## MgTlAsCl6 (P312)
DFT-HSE06 results
unit cell volume (9 atoms): 266.5 Å³

## FeCo2 (C2/m)
DFT-r2SCAN results
unit cell volume: 134.9 Å³
number of atoms in the cell: 12
volume per atom: 11.24 Å³

## Al4N2PAs (I-4)
SCAN+rVV10 results
unit cell volume (Z = 2): 238.5 Å³

## TlFe2Te2 (Cmmm)
DFT-r2SCAN results
unit cell volume (Z = 4): 514.6 Å³
volume per atom: 25.73 Å³

## Cd4HgSeTe4 (I-4)
DFT-PBEsol results
unit cell volume: 660.0 Å³
number of formula units Z: 2
volume per atom: 33.00 Å³

## carbon (R-3m)
DFT (LDA) results
unit cell volume (hexagonal axes, 12 atoms): 106.4 Å³

## Mn4NCl5 (P31m)
r2SCAN+U results
unit cell volume: 231.4 Å³
number of atoms in the cell: 10
volume per atom: 23.14 Å³

## Ru2Co3Ni9Zn2 (Fmm2)
DFT-PBEsol results
unit cell volume (Z = 4): 701.3 Å³

## antimony sulfoiodide (Pnma)
PBE+D3(BJ) results
unit cell volume: 345.6 Å³
number of formula units Z: 4

## BC2N (P2221)
PET-MAD-S 1.6 (machine-learned potential) results
unit cell volume: 46.84 Å³
number of formula units Z: 2
volume per atom: 5.855 Å³

## Hf8C4N (R-3m)
DFT-r2SCAN results
unit cell volume (hexagonal axes, 39 atoms): 584.6 Å³

## Pb5S4Se (C2/m)
DFT (LDA) results
unit cell volume: 499.9 Å³
number of formula units Z: 2
volume per atom: 24.99 Å³

## CdI2 (R-3m)
PET-OMat-S+D3(BJ) (machine-learned potential) results
unit cell volume (hexagonal axes, Z = 3): 321.5 Å³

## lithium borocarbide (P63/mmc)
DFT-PBEsol results
unit cell volume (6 atoms): 45.20 Å³

## Zn3Si (P63/mmc)
DFT-HSE06 results
unit cell volume: 126.4 Å³
number of atoms in the cell: 8

## V3W2Si3 (P3)
DFT-r2SCAN results
unit cell volume: 217.0 Å³
number of atoms in the cell: 16
volume per atom: 13.56 Å³

## Mg6Sn5Bi (Immm)
DFT-PBEsol results
unit cell volume (Z = 2): 569.8 Å³

## Ba2ZrTaO6 (Fm-3m)
DFT-r2SCAN results
unit cell volume (Z = 4): 571.3 Å³
volume per atom: 14.28 Å³

## Zr4N5 (C2/m)
DFT-r2SCAN results
unit cell volume (Z = 2): 238.0 Å³

## ZrCrSi (Pnma)
DFT-PBE results
unit cell volume: 187.0 Å³
number of formula units Z: 4

## Al4Te2SeS (P3m1)
DFT (LDA) results
unit cell volume: 208.8 Å³
number of formula units Z: 1

## AgSc2AsSe2 (I-4m2)
PET-OMat-S (machine-learned potential) results
unit cell volume: 339.5 Å³
number of atoms in the cell: 12

## SrNiAs (I41md)
DFT-r2SCAN results
unit cell volume (12 atoms): 253.4 Å³

## Nb2SiC (P63/mmc)
MACE-MPA-0 (machine-learned potential) results
unit cell volume: 112.0 Å³
number of atoms in the cell: 8